DFT results

r²SCAN+rVV10 predicts that DySbTe₂Se (R3̄m) has a unit-cell volume (hexagonal axes) of 947.7 Å³ and a number of atoms in the cell of 30.